First-principles data

formula, symmetry, theory, result
Cs5AuI4, I4/mmm, PET-MAD-S 1.6+D3(BJ) (machine-learned potential), conventional cell volume 1093 Å³; number of formula units Z 2
Ga3Al3N5As, Cm, DFT (PBEsol), volume of the unit cell 301.3 Å³; number of atoms in the cell 24
Ti₂VRh₃As₃, I-4m2, DFT (PBE), cell volume V (Z = 2) 303.7 Å³; volume per atom 16.87 Å³
Au₃Pd, I4/mmm, r2SCAN+SOC, volume of the conventional unit cell 133.5 Å³; number of formula units Z 2; volume per atom 16.69 Å³
YIn₃, I4/mmm, MACE-MPA-0 (machine-learned potential), unit-cell volume 204.0 Å³; number of atoms in the cell 8
B₂Al₄N₃As₃, P3m1, optB88-vdW, conventional cell volume 172.4 Å³; number of atoms in the cell 12
Lu₅Nb₃Ir₆B₄, Pmmm, r2SCAN meta-GGA, cell volume V (18 atoms) 273.2 Å³
Mg₃ZnO₄, Cmmm, HSE06 hybrid DFT, conventional cell volume 150.3 Å³; number of formula units Z 2